At the r2SCAN level, the magnesium palladium fluoride MgPd2F8 [C2/m] shows a mean Bader basin volume (Mg) of 4.6 Å³, a mean Bader basin volume (Pd) of 12.4 Å³ and a mean Bader basin volume (F) of 13.3 Å³.

At the r2SCAN+rVV10 level, Ba2Ag4GeBi3 [P-4m2] shows a states at the Fermi level per eV per atom of its element (Ba 5d) of 0.29, a states at the Fermi level per eV per atom of its element (Ag 4d) of 0.094, a states at the Fermi level per eV per atom of its element (Ge 4s) of 0.030, a states at the Fermi level per eV per atom of its element (Ge 4p) of 0.71, a states at the Fermi level per eV per atom of its element (Bi 6s) of 0.020 and a states at the Fermi level per eV per atom of its element (Bi 6p) of 0.58.

According to r2SCAN+rVV10, the barium tin fluoride BaSnF4 [P4/nmm] has a field gradient Vzz (Ba) of 2.14 ×10²¹ V/m², a field gradient's asymmetry (Ba) of 0.00, a quadrupole coupling size (Ba) of 12.2 MHz, a highest NQR line (Ba) of 6.10 MHz, a field gradient Vzz (Sn) of -26.0 ×10²¹ V/m² and a field gradient's asymmetry (Sn) of 0.00.

At the r2SCAN level, the cesium molybdenum oxide Cs2Mo3O10 [C2/c] shows a vibrational free energy (50 K) of 65 meV/atom, a vibrational free energy (100 K) of 60 meV/atom, a vibrational free energy (200 K) of 44 meV/atom, a vibrational free energy (298 K) of 20 meV/atom, a vibrational free energy (600 K) of -90 meV/atom and a vibrational free energy (1000 K) of -291 meV/atom.